Values from experiment

Q: What Sommerfeld coefficient has been measured for Rb?
A: 2.4 mJ/(mol K²).

Task: give the experimental result for URu2Si2 (I4/mmm, ThCr2Si2 type, fit above the 17.5 K hidden-order transition).
Answer: Sommerfeld coefficient 180 mJ/(mol K²)

Q: What Sommerfeld coefficient has been measured for Hg (solid)?
A: 1.8 mJ/(mol K²).

Q: What Sommerfeld coefficient has been measured for Nb3Sb (Pm-3n, A15)?
A: 4.4 mJ/(mol K²).

Q: What Sommerfeld coefficient has been measured for La (α)?
A: 9.8 mJ/(mol K²).

Q: What Sommerfeld coefficient has been measured for CeCu2Si2 (heavy-fermion normal state, extrapolated to 0 K)?
A: 770 mJ/(mol K²).

Task: give the experimental result for Ag (data above 1 K).
Answer: Sommerfeld coefficient 0.65 mJ/(mol K²)

Q: What Sommerfeld coefficient has been measured for Cr (Im-3m, bcc)?
A: 1.6 mJ/(mol K²).

Task: give the experimental result for Sn (β, tetragonal).
Answer: Sommerfeld coefficient 1.8 mJ/(mol K²)

Task: give the experimental result for Nb0.995Ti0.005.
Answer: Sommerfeld coefficient 7.6 mJ/(mol K²)

Task: give the experimental result for TlV6S8 (P63, polycrystal, Nb3Te4 type, approximate, large error from narrow normal-state range).
Answer: Sommerfeld coefficient 160 mJ/(mol K²)

Q: What Sommerfeld coefficient has been measured for La1.7Sr0.3CuO4 (normal metallic state)?
A: 9.1 mJ/(mol K²).

Q: What Sommerfeld coefficient has been measured for Sr (Fm-3m, fcc)?
A: 3.6 mJ/(mol K²).

Task: give the experimental result for U (α).
Answer: Sommerfeld coefficient 11 mJ/(mol K²)

Task: give the experimental result for ZrB2.
Answer: Sommerfeld coefficient 0.93 mJ/(mol K²)

Q: What Sommerfeld coefficient has been measured for CePt2Sn2 (approximate, heavy-electron system)?
A: 3500 mJ/(mol K²).

Q: What Sommerfeld coefficient has been measured for Mo (Im-3m, bcc)?
A: 1.8 mJ/(mol K²).

Task: give the experimental result for U(Sn0.6In0.4)3 (extrapolated from high temperature, above the heavy-electron upturn).
Answer: Sommerfeld coefficient 195 mJ/(mol K²)

Q: What Sommerfeld coefficient has been measured for CeOs2 (P63/mmc, polycrystal, C14 (MgZn2 type), fit 6-14 K, low-temperature upturn disregarded)?
A: 22 mJ/(mol K²).

Task: give the experimental result for PrNi5 (hexagonal).
Answer: Sommerfeld coefficient 40 mJ/(mol K²)

Q: What Sommerfeld coefficient has been measured for UBe13 (Fm-3c, NaZn13 type, low-temperature normal state, heavy fermion)?
A: 1100 mJ/(mol K²).

Q: What Sommerfeld coefficient has been measured for Mg (rough value)?
A: 1.3 mJ/(mol K²).

Q: What Sommerfeld coefficient has been measured for CeOs2 (Fd-3m, MgCu2 type, high-temperature extrapolation)?
A: 24 mJ/(mol K²).

Q: What Sommerfeld coefficient has been measured for As?
A: 0.19 mJ/(mol K²).